| formula | space group | case | theory | remark | result | lab value |
|---|---|---|---|---|---|---|
| Yb₅Rh₄Ge₁₀ | P4/mbm | - | DFT-r2SCAN | - | mean net atomic charge of Yb from Bader analysis 1.47 e; mean net atomic charge of Rh from Bader analysis -0.95 e; mean net atomic charge of Ge from Bader analysis -0.35 e | - |
| NaNO₂ | Imm2 | - | DFT-r2SCAN | signs depend on the cell's orientation | second-order nonlinear coefficient d32 3.96 pm/V; second-order nonlinear coefficient d33 2.44 pm/V; second-order nonlinear coefficient d31 0.60 pm/V | - |
| Ta₂O₅ | Pmmn | - | DFT-PBEsol | - | a 3.845 Å; unit-cell edge length b 13.02 Å; c lattice constant 3.866 Å; crystal density 7.584 g/cm^3; ⟨d_NN⟩ 1.932 Å; shortest Ta–neighbor distance in the first coordination shell 1.903 Å | Ta2O5 (phase not stated): density = 8.2 g/cm³ (printed as specific gravity) |
| CaPtCu₄ | Cmmm | - | DFT-r2SCAN | - | crystal density 8.89 g/cm^3; energy above the convex hull of competing phases -1 meV/atom; cohesive energy E_c 4.24 eV/atom; density of states at the Fermi level 0.28 per eV per atom | - |
| La₂Ag₃ZnIn₄ | P4̄m2 | - | DFT-r2SCAN | - | absorption cross section per unit volume of a small sphere in water from 400 to 700 nm 19 μm²/μm³; absorption cross section per unit volume of a small sphere in water from 700 to 1350 nm 6.6 μm²/μm³ | - |
| C20H31N8O11V3Zn2 | P1 | - | DFT-HSE06 | - | calculated E_g^dir 3.50 eV; calculated electronic band gap E_g with SOC included 3.46 eV | - |
| Pb₂UF₈ | I4/mmm | - | r²SCAN+U | - | distance to the convex hull 60 meV/atom; crystal density 6.71 g/cm^3 | - |
| scheelite-type ZrSiO₄ | - | - | mBJ | - | calculated largest gap near E_F 5.281 eV; calculated occupied-unoccupied gap 5.281 eV | ZrSiO4 (phase not stated): band gap = 6.5 eV |
| NdP₃O₉ | C222₁ | - | DFT-r2SCAN | - | electron occupation of the 5d subshell per neodymium atom 1.1; band center ε_5d − E_VBM of occupied Nd states -3.69 eV; electron occupation of the 3p subshell per phosphorus atom 1.1; band center ε_3p − E_VBM of occupied P states -5.87 eV; electron occupation of the 2p subshell per oxygen atom 5.0; band center ε_2p − E_VBM of occupied O states -2.98 eV | - |
| TaFeNi₂ | P4/mmm | - | WC | - | magnetic moment 0.21 Bohr magnetons per atom | - |
| CuCr₂O₆ | P1̄ | - | r²SCAN+U | - | volume per atom 12.2 Å³/atom | - |
| L12 Pt₃Ga | - | - | DFT-PBEsol | - | lowest q = 0 optical phonon frequency ν_opt (minus sign if imaginary) 94.69 cm^-1 | - |
| Hg₃Sb₂Br₂ | P1̄ | - | r²SCAN+rVV10 | - | electron occupation of the 5d subshell per mercury atom 9.9; band center ε_5d − E_VBM of occupied Hg states -7.31 eV; electron occupation of the 5s subshell per antimony atom 1.9; band center ε_5s − E_VBM of occupied Sb states -9.28 eV; electron occupation of the 5p subshell per antimony atom 3.5; band center ε_5p − E_VBM of occupied Sb states -2.91 eV | - |
| spinel Lu₂CdS₄ | - | - | r²SCAN+rVV10 | - | magnetic moment 0.00 Bohr magnetons per atom | - |
| Cs₃FeCl₅ | I4/mcm | - | r²SCAN+U+rVV10 | - | magnetic moment 0.44 Bohr magnetons per atom | - |
| Pd2Pt4Cu3 | P3m1 | - | DFT-r2SCAN | - | R at λ = 450 nm 62 %; R at λ = 550 nm 67 %; R at λ = 633 nm 70 %; R at λ = 650 nm 70 % | - |
| Ba₂Sr₂P₂O | I4/mmm | T/K = 300 | r²SCAN+rVV10 | - | percentage ratio of third-order to harmonic forces under classical thermal sampling 17; % of heat-carrying phonon scattering from 4ph processes 21; coherence contribution to lattice thermal conductivity in percent 10 | - |
| interface of β-Al₀.₅In₀.₂₅Ga₁.₂₅O₃ with β-(InₓGa₁₋ₓ)₂O₃ (x = 0.125) on a (2̄01) β-In₀.₂₅Ga₁.₇₅O₃ substrate | - | - | a dielectric-dependent hybrid + SOC | this method failed a lab check: barrier for holes | VBO (first layer relative to the second layer) 0.060 eV | - |
| Sr2AgAuSb2 | P-6m2 | - | r²SCAN+rVV10 | - | avg. Bader vol. (Sr) 19.8 Å³; avg. Bader vol. (Ag) 25.8 Å³; avg. Bader vol. (Au) 29.9 Å³; avg. Bader vol. (Sb) 35.9 Å³ | - |
| Zr₂Rh₂Zn | Immm | - | DFT-r2SCAN | - | mean net atomic charge of Zr from Bader analysis 1.55 e; mean net atomic charge of Rh from Bader analysis -1.53 e; mean net atomic charge of Zn from Bader analysis -0.05 e | - |
| K₂Na₃Pb | R3̄m | - | DFT-r2SCAN | - | absorption cross section per unit volume of a small sphere in water from 400 to 700 nm 51 μm²/μm³; absorption cross section per unit volume of a small sphere in water from 700 to 1350 nm 6.6 μm²/μm³ | - |
| InVF4 | C2/c | - | r²SCAN+U | - | first moment of the normalized indium partial phonon density of states 64 cm^-1; first moment of the normalized vanadium partial phonon density of states 317 cm^-1; first moment of the normalized fluorine partial phonon density of states 274 cm^-1 | - |
| Ba₂CaAg₆ | P6/mmm | - | DFT-r2SCAN | - | volume per atom 27.8 Å³/atom | - |
| Cu₃Ga₃Al₄ | Im3̄m | - | DFT-r2SCAN | - | bulk elastic modulus 92 GPa | - |
| Ce₃Ni₂Sn₇ | Cmmm | - | DFT-r2SCAN | - | Ni–Sn nearest-neighbor distance 2.49 Å; Ce–Sn nearest-neighbor distance 3.25 Å | - |
| MgRh₆SiAs₃ | P6̄m2 | - | DFT-r2SCAN | - | imaginary part of the dielectric constant due to interband transitions at 0.5 eV 50; imaginary part of the dielectric constant due to interband transitions at 0.75 eV 34; imaginary part of the dielectric constant due to interband transitions at 1 eV 32; imaginary part of the dielectric constant due to interband transitions at 1.25 eV 28; imaginary part of the dielectric constant due to interband transitions at 1.5 eV 23; imaginary part of the dielectric constant due to interband transitions at 2 eV 19 | - |
| Zn₃STe₂ | P3m1 | -0.5% [11̄00] uniaxial strain | AK13 | - | calculated band gap 1.40 eV | - |
| LuIn₃O₄F₄ | P1 | - | DFT-r2SCAN | - | mean Lu–neighbor distance (7 nearest neighbors) 2.239 Å | - |
| NaSrIrH₆ | F4̄3m | - | mBEEF | - | enthalpy of formation -0.60 eV/atom | - |
| Sb(0001) on N-ended TaN(10−12) (tungsten carbide structure) | - | - | r²SCAN+rVV10 | - | work of separation 0.56 J/m²; work of adhesion (limited to the metal's work of cohesion) 0.56 J/m²; interface spacing 2.03 Å | - |
| NiRhIr₄ | P4/mmm | - | DFT-r2SCAN | - | mean net atomic charge of Ni from Bader analysis 0.28 e; mean net atomic charge of Rh from Bader analysis 0.08 e; mean net atomic charge of Ir from Bader analysis -0.09 e | - |
| Tl₂Cu₂NiF₆ | C2/m | - | r²SCAN+U | - | electron effective mass m* 0.72 m0 | - |